Co₄Al₃Ge (P4/mmm, tetragonal) / PBEsol / unit cell volume (8 atoms): 91.09 Å³ / volume per atom: 11.39 Å³
Cu2SiS3 (Fdd2) / r2SCAN / cell volume (96 atoms): 1674 Å³
Cs₂MnAuF₈ (P-1, triclinic) / r2SCAN+U+rVV10 / unit cell volume (12 atoms): 210.7 Å³
HfIrAg (Cmcm, orthorhombic) / SevenNet-0 (machine-learned potential) (remark: doubtful: it relaxed to a cell whose proportions differ from the given one's by over 8%) / unit-cell volume: 212.5 Å³ / number of formula units Z: 4
MgCd₂ZnS₄ (P-42m, tetragonal) / PET-OMAD-S (machine-learned potential) / unit cell volume: 181.6 Å³ / number of formula units Z: 1
La₃Cu₂Sn₄ (C2/m, monoclinic) / r2SCAN / volume of the unit cell (Z = 2): 481.4 Å³
NbF₅ (niobium pentafluoride) (C2/m, monoclinic) / r2SCAN+rVV10 / unit cell volume: 637.9 Å³ / number of atoms in the cell: 48
In4As3Sb (P3m1) / PET-OMat-S (machine-learned potential) / cell volume V: 251.2 Å³ / number of atoms in the cell: 8
Pd3Pt5Ag (Imm2) / EAM (force field) / cell volume V (Z = 2): 267.7 Å³
Cd₂SiO₄ (cadmium orthosilicate) (I4/mmm, tetragonal) / SevenNet-l3i5 (machine-learned potential) / cell volume (14 atoms): 151.6 Å³
B₅N₂P₂As (Imm2, orthorhombic) / r2SCAN / volume of the unit cell (20 atoms): 190.8 Å³
Sr₂WO₄ (I4/mmm, tetragonal) / PET-OMat-S (machine-learned potential) / cell volume (14 atoms): 213.3 Å³
rhombohedral BTO / r2SCAN / volume of the conventional unit cell (hexagonal axes): 195.4 Å³ / number of atoms in the cell: 15 / volume per atom: 13.02 Å³
Y₂In (P6₃/mmc, hexagonal) / r2SCAN+SOC / unit cell volume: 170.5 Å³ / number of formula units Z: 2 / volume per atom: 28.41 Å³
W₂Cr₃Si (Amm2, orthorhombic) / r2SCAN / unit cell volume (Z = 2): 156.0 Å³ / volume per atom: 13.00 Å³
BaCa₂Ta₂O₈ (R3m, rhombohedral) / WC / unit cell volume (hexagonal axes, 39 atoms): 600.9 Å³ / volume per atom: 15.41 Å³
LuRu₂P₂ (I4/mmm, tetragonal) / r2SCAN / unit-cell volume: 151.3 Å³ / number of atoms in the cell: 10
YIr₃P (P4/nmm, tetragonal) / r2SCAN / unit cell volume (10 atoms): 166.6 Å³
VMnIn (I4mm, tetragonal) / SCAN+rVV10 / unit cell volume (6 atoms): 86.33 Å³ / volume per atom: 14.39 Å³
PtPdSi (Pnma) / r2SCAN / volume of the conventional unit cell: 174.5 Å³ / number of formula units Z: 4
BOF (boron oxyfluoride) (Pnma, orthorhombic) / r2SCAN+D4 / volume of the unit cell (12 atoms): 127.4 Å³
MgNbC₂ (P4/mmm, tetragonal) / MACE-MPA-0 (machine-learned potential) / cell volume: 45.51 Å³ / number of formula units Z: 1
SrAgBiSe₃ (P2₁/m, monoclinic) / SevenNet-0+D3(BJ) (machine-learned potential) / unit-cell volume: 317.5 Å³ / number of atoms in the cell: 12
Tl₃Ce₂SnS₆ (C2/m, monoclinic) / r2SCAN+rVV10 / cell volume V: 651.8 Å³ / number of atoms in the cell: 24 / volume per atom: 27.16 Å³